compound & symmetry & case & method & remark & highest power factor normalised by the relaxation time at 300 K [×10¹⁰ W/(m K² s)] & highest power factor normalised by the relaxation time at 600 K [×10¹⁰ W/(m K² s)] & highest power factor normalised by the relaxation time at 900 K [×10¹⁰ W/(m K² s)] \\
\hline
BaTl$_2$ & P6$_3$/mmc & conduction electrons & HSE06 with spin–orbit coupling & - & 24 & 50 & 62 \\
Cs$_2$NiF$_6$ & Fm$\bar{3}$m & conduction electrons & r²SCAN+U with spin–orbit coupling & The electrons are so heavy that they may hop rather than move in bands, which the calculation assumes & 8.5 & 6.6 & 4.8 \\